DFT results

H1 I1 O6 Pb2 (P1, No. 1) by r²SCAN -> electron density of states mass 1.1 m_e, effective density of conduction states at 300 K 2.9e+19 per cm³, distance to the next conduction band 2.32 eV, hole mass 1.7 m_e, hole density of states mass 3.1 m_e, effective density of valence states at 300 K 1.4e+20 per cm³
quartz (SiO2) (P3221, No. 154), substitutional P on the Si site neighboring an O vacancy defect by HSE (remark: P_Si–v_O(+3) may not be converged) -> net spin moment (charge +3) 0 μB
LuMg(100) on a ThRh3(100) substrate by r2SCAN+rVV10 -> work of separation 5.13 J/m², shortest distance across 2.51 Å, contact potential -1.67 eV
hafnium germanide Hf5Ge3 (P63/mcm, No. 193) by GGA-PBEsol -> mean surface energy of the equilibrium shape 2.04 J/m², share of the equilibrium shape on its main form of face 32 %, flatness of the equilibrium shape 1.105, elongation of the equilibrium shape 1, sphericity of the equilibrium shape 0.96, formation energy of a 5 nm particle -0.454 eV per atom